Computed values

Within PET-OMat-S (machine-learned potential), Zr<sub>2</sub>FePd intermetallic [P4/mmm, No. 123] (remark: doubtful: it relaxed to a cell whose proportions differ from the given one's by over 8%) is found to have a volume of the unit cell (4 atoms) of 69.25 Å³.

Within PET-OMat-S (machine-learned potential), Ga4Sb2AsP [P-42m] is found to have a volume of the unit cell of 208.5 Å³ and a number of formula units Z of 1.

Sn<sub>6</sub>InZnCo<sub>12</sub>MnZr<sub>7</sub> [Imm2, No. 44] was studied in r2SCAN meta-GGA, where its volume of the unit cell (56 atoms) equals 915.0 Å³ and its volume per atom equals 16.34 Å³.

antiperovskite SnBa<sub>3</sub>O [Pm-3m, No. 221] was studied in CAM-B3LYP, where its volume of the unit cell (Z = 1) equals 167.2 Å³.

Within MS-PBEl, TiNbMoGa intermetallic [Cmm2, No. 35] is found to have a volume of the unit cell (Z = 2) of 128.8 Å³.

Within r2SCAN meta-GGA, TmBiS<sub>3</sub> (thulium bismuth sulfide) [R-3, No. 148] is found to have a volume of the unit cell (hexagonal axes, Z = 6) of 772.5 Å³ and a volume per atom of 25.75 Å³.

SrAl<sub>2</sub>Ge<sub>2</sub> (strontium aluminum germanide) [P-3m1, No. 164] was studied in r2SCAN meta-GGA, where its volume of the unit cell (Z = 1) equals 115.6 Å³.

Within DFT (PBEsol), Al<sub>2</sub>Ge<sub>2</sub>O<sub>7</sub> [C2/c, No. 15] is found to have a volume of the unit cell (Z = 4) of 509.2 Å³.